We ran MACE-MPA-0+D3(BJ) (machine-learned potential) on SnGeSSe3 [P21/m] and found that its unit cell volume is 276.4 Å³, its number of formula units Z is 2 and its volume per atom is 23.03 Å³.

When Tl2FePd3S6 [P-3m1, trigonal] is calculated with DFT-r2SCAN, the unit cell volume (Z = 1) is 254.4 Å³.

We ran DFT-PBE on CuAlF4 [R-3m, rhombohedral] and found that its unit cell volume (hexagonal axes, Z = 3) is 197.3 Å³.

When YAgTe2 [P2/m, monoclinic] is calculated with DFT-r2SCAN, the unit cell volume is 253.1 Å³, the number of formula units Z is 2 and the volume per atom is 31.63 Å³.

We ran DFT-PBEsol on MgPd2Ag [F-43m, cubic] and found that its unit cell volume (16 atoms) is 250.4 Å³.

We ran MACE-MPA-0 (machine-learned potential) on ScGa2AlO6 [Cm] and found that its unit cell volume is 222.4 Å³ and its number of atoms in the cell is 20.

We ran DFT-r2SCAN on Ge and found that its unit cell volume is 183.2 Å³ and its number of atoms in the cell is 8.

When CdHgAsI [R3m] is calculated with DFT-PBE, the unit cell volume (hexagonal axes) is 451.4 Å³ and the number of atoms in the cell is 12.

When CsCa4As3 [P4/mmm, tetragonal] is calculated with PET-OMAD-S (machine-learned potential), the unit cell volume is 276.0 Å³, the number of atoms in the cell is 8 and the volume per atom is 34.50 Å³.

We ran DFT-r2SCAN on La2O3 [R-3c, rhombohedral] and found that its unit cell volume (hexagonal axes) is 528.8 Å³ and its number of formula units Z is 6.

We ran DFT-PBE on MgZnSe2 [P3m1, trigonal] and found that its unit cell volume is 101.0 Å³ and its number of atoms in the cell is 4.

When ZnAlAsS [Pmn21] is calculated with r2SCANh, the unit cell volume is 169.1 Å³ and the number of formula units Z is 2.

We ran DFT-PBEsol on Ga2Te5 [I4/m, tetragonal] and found that its unit cell volume is 419.1 Å³ and its number of formula units Z is 2.

When SnCdO2 [P4mm, tetragonal] is calculated with PBE+D3(BJ), the unit cell volume is 67.38 Å³ and the number of formula units Z is 1.

We ran DFT-PBE on Ti2Si2MoC5 [R3m, rhombohedral] and found that its unit cell volume (hexagonal axes, Z = 3) is 361.1 Å³.

We ran r2SCAN+U+rVV10 on MnO(SO4) [C2/c, monoclinic] and found that its unit cell volume (28 atoms) is 304.9 Å³ and its volume per atom is 10.89 Å³.

We ran DFT-r2SCAN on Hf3Si5 [Cmcm, orthorhombic] and found that its unit cell volume is 2613 Å³, its number of formula units Z is 20 and its volume per atom is 16.33 Å³.

When Th4N3 [I4/mmm] is calculated with DFT-r2SCAN, the unit cell volume is 272.4 Å³, the number of atoms in the cell is 14 and the volume per atom is 19.46 Å³.

We ran DFT-r2SCAN on ZrSiNbN3 [P3m1, trigonal] and found that its unit cell volume is 60.53 Å³ and its number of formula units Z is 1.

When MnAu4 [C2/m, monoclinic] is calculated with DFT-PBEsol (remark: not the ground state), the unit cell volume (10 atoms) is 164.6 Å³.

When NbW2MoSi8 [Cmmm, orthorhombic] is calculated with SCAN, the unit cell volume (Z = 2) is 326.2 Å³ and the volume per atom is 13.59 Å³.

We ran DFT-r2SCAN on NaN3 [R-3m, rhombohedral] and found that its unit cell volume (hexagonal axes, Z = 3) is 170.9 Å³.

When Sr2InO4 [I4/mmm, tetragonal] is calculated with DFT-PBEsol, the unit cell volume (14 atoms) is 212.7 Å³ and the volume per atom is 15.19 Å³.

We ran PBEsol+D3 on trigonal Te [P3121, trigonal] and found that its unit cell volume (3 atoms) is 94.36 Å³ and its volume per atom is 31.45 Å³.

When GaGeP [Pmn21, orthorhombic] is calculated with DFT-r2SCAN, the unit cell volume is 506.4 Å³ and the number of atoms in the cell is 24.

When KAgO2 [Cmcm, orthorhombic] is calculated with MACE-MPA-0 (machine-learned potential), the unit cell volume (Z = 4) is 326.6 Å³ and the volume per atom is 20.42 Å³.

We ran PET-OMat-S (machine-learned potential) on rock salt GaSb and found that its unit cell volume is 192.9 Å³ and its number of formula units Z is 4.

When Ge3Si [P3m1, trigonal] is calculated with DFT-r2SCAN, the unit cell volume is 88.45 Å³ and the number of atoms in the cell is 4.

We ran DFT-PBEsol on CoCuSn [P63/mmc, hexagonal] and found that its unit cell volume (Z = 2) is 83.08 Å³.

When LiAu2Sb2 [I4/mmm, tetragonal] is calculated with PET-OMAD-S (machine-learned potential), the unit cell volume (Z = 2) is 243.7 Å³.

We ran r2SCAN+rVV10 on Ca3BiCl3 [Pm-3m, cubic] and found that its unit cell volume (7 atoms) is 212.4 Å³.

We ran r2SCAN+rVV10 on Ag2MnV2Te6 [C2/m] and found that its unit cell volume (22 atoms) is 562.1 Å³.